monoclinic MgAlO(PO4) in P2_1/c | DFT (r2SCAN) | formation energy relative to the convex hull 2 meV per atom | E_coh per atom 5.81 eV per atom | crystal density 2.78 g/cc; vs experiment: MgAlO(PO4) (α, monoclinic): density 2.71 g/cm³ (calculated from X-ray cell)